Within LAK, YSc2Ga2N5 (R3m) is found to have a cell volume (hexagonal axes) of 344.5 Å³ and a number of formula units Z of 3.

Within r²SCAN, ordered Hf0.5Ti0.5W2 (F-43m) is found to have a cell volume of 424.4 Å³ and a number of atoms in the cell of 24.

Within HSE06, MgBe2P2 (P-3m1) is found to have a cell volume of 70.69 Å³ and a number of formula units Z of 1.

In2BiAs (P-4m2) was studied in SevenNet-0+D3(BJ) (machine-learned potential), where its cell volume (4 atoms) equals 133.0 Å³.

Zr2S3O (Pmc21) was studied in r²SCAN, where its cell volume (Z = 2) equals 192.5 Å³.

Ca2ScIn9 (I4/mmm) was studied in SevenNet-l3i5 (machine-learned potential), where its cell volume (48 atoms) equals 1214 Å³.

MgFe5O9 (P2_1/c) was studied in r2SCAN+U, where its cell volume (Z = 4) equals 605.4 Å³.

Fr2RbK3H6 (Cm) was studied in PET-MAD-S 1.6 (machine-learned potential), where its cell volume equals 658.3 Å³ and its number of formula units Z equals 2.

Ba2Ag3Ga (Pmm2) was studied in r²SCAN, where its cell volume (6 atoms) equals 175.9 Å³.

Within MACE-MPA-0 (machine-learned potential), Li3SbS4 (I-43m) is found to have a cell volume of 317.2 Å³ and a number of atoms in the cell of 16.

Ti8Cu3Te (C2/m) was studied in optB86b-vdW, where its cell volume equals 383.8 Å³ and its number of formula units Z equals 2.

Within r²SCAN, Nb5W4Ta (P4/mmm) is found to have a cell volume of 170.6 Å³ and a number of formula units Z of 1.